Calculated properties

Crystal  Space group  Theory  Spin moment at the Gd site [μ_B]  Spin moment at the Ru site [μ_B]
GdRu2  P63/mmc  r2SCAN+D4  7.17  0.63